O$_{8}$Sr$_{3}$Ta$_{2}$ (space group C2/c) by r2SCAN -> mean on site force constant (Sr) 142 N/m, mean on site force constant (Ta) 569 N/m, mean on site force constant (O) 209 N/m
N$_{6}$Ta$_{5}$ (space group P6$_{3}$/mcm) by r2SCAN -> mean on site force constant (Ta) 342 N/m, mean on site force constant (N) 264 N/m